{"formula": "Fd-3m HfW2(100) on Im-3m Li(100)", "xc": "r2SCAN+rVV10", "W_sep [J m-2]": 2.44, "closest atomic contact across the interface [Å]": 2.62, "work function difference (HfW₂ minus Li) [eV]": 1.08}
{"formula": "tetragonal AlInAs₂(100) [zincblende (110)]/tetragonal lanthanum oxytelluride (103)", "xc": "r2SCAN+rVV10", "W_sep [J m-2]": 0.79, "closest atomic contact across the interface [Å]": 1.80, "interfacial dipole energy [eV]": 1.51}
{"formula": "La₄PTe₃", "sg": "Cmmm", "xc": "r2SCAN+rVV10", "interband ε2 at 3 eV": 4.3, "interband ε2 at 5 eV": 9.5}
{"formula": "C₄H₈Cl₂N₈Zn", "sg": "P1̄", "xc": "r2SCAN+rVV10", "electron effective mass in a direction tilted 3 degrees from the a axis [m_e]": 1.8, "conduction-band effective mass 4° off the ac-plane normal [m_e]": 9.9}
{"formula": "RhIr₄", "sg": "R3̄m", "xc": "DFT-r2SCAN", "4d-projected local density of states at the Fermi level per eV per rhodium atom": 1.21, "5d-projected local density of states at the Fermi level per eV per iridium atom": 0.90}
{"formula": "AgAlCl₄", "sg": "I4̄", "xc": "r2SCAN+rVV10", "electric field gradient Vzz at Ag [×10²¹ V/m²]": 0.79, "asymmetry parameter of the electric field gradient at Ag": 0.00, "electric field gradient Vzz at Al [×10²¹ V/m²]": 0.29, "asymmetry parameter of the electric field gradient at Al": 0.00, "Al quadrupolar coupling constant CQ (absolute value) [MHz]": 1.02, "maximum aluminum nuclear quadrupole resonance (NQR) frequency [MHz]": 0.306}
{"formula": "Zr3Se4", "sg": "Cmmm", "xc": "DFT-r2SCAN", "remark": "metallic, and in good metals electrons carry most of the heat", "B/G": 2.06, "speed of longitudinal sound waves [km s⁻¹]": 4.77, "speed of sound (transverse waves) [km s⁻¹]": 2.59, "mean sound velocity vm [km s⁻¹]": 2.89, "Debye temperature θD [K]": 305, "minimal lattice thermal conductivity (k_min) [W m⁻¹ K⁻¹]": 0.70}
{"formula": "In₂Al₂N₃As", "sg": "C2", "xc": "DFT-r2SCAN", "calculated band gap [eV]": 0.47}
{"formula": "FeCo₈Ir₂", "sg": "C2/m", "xc": "DFT-r2SCAN", "average QTAIM charge of Fe [e]": 0.31, "average QTAIM charge of Co [e]": 0.13, "average QTAIM charge of Ir [e]": -0.67}
{"formula": "MnFeOTe", "sg": "P2₁/m", "case": "300 K", "xc": "DFT-r2SCAN", "percentage ratio of third-order to harmonic forces under classical thermal sampling": 21, "percentage share of four-phonon interactions in the scattering of heat-conducting phonons": 12, "100 × κC/(κP + κC)": 5}
{"formula": "Gd₂CuZnAs₂O₂", "sg": "P4̄m2", "xc": "DFT-r2SCAN", "E_form [eV/atom]": -1.94}
{"formula": "Cu₂Cr₃TaS₈", "sg": "R3̄m", "xc": "DFT-r2SCAN", "net spin moment [μB/atom]": 0.00}
{"formula": "In4Se3S", "sg": "Pmn21", "xc": "r2SCAN+rVV10", "average QTAIM charge of In [e]": 0.90, "average QTAIM charge of Se [e]": -0.86, "average QTAIM charge of S [e]": -1.02}
{"formula": "Ac₂IrO₆", "sg": "P2₁/c", "xc": "r2SCAN shifted to the HSE06 gap", "n (λ = 589 nm, E at 26° to c)": 2.64, "refractive index at 589 nm for light polarized along b": 2.84, "refractive index at 589 nm in a direction 59° from the a axis": 3.08}
{"formula": "clinoatacamite Cu₂(OH)₃Cl", "xc": "r2SCAN+U", "O–H nearest-neighbor distance [Å]": 0.97, "Cu–O nearest-neighbor distance [Å]": 1.93, "H–Cl nearest-neighbor distance [Å]": 2.08}
{"formula": "Ag2CdSiSe2S2", "sg": "Fmm2", "case": "holes", "xc": "r2SCAN + spin-orbit coupling", "remark": "The undoped crystal's own electrons and holes change the coefficient by 10 μV/K or more up to 10¹⁸ per cm³ at 900 K, and the second set's often at heavier doping and lower temperature too. Those values hang on the gap, and on giving electrons and holes the same relaxation time. r2SCAN usually makes a gap too narrow. HSE06 gives these bands a gap of 1.54 eV", "Seebeck coefficient at 300 K and a carrier concentration of 1e+18 cm⁻³ [uV/K]": 550, "Seebeck coefficient at 300 K and a carrier concentration of 1e+19 cm⁻³ [uV/K]": 354, "Seebeck coefficient at 300 K and a carrier concentration of 1e+20 cm⁻³ [uV/K]": 174, "Seebeck coefficient at 300 K and a carrier concentration of 1e+21 cm⁻³ [uV/K]": 55}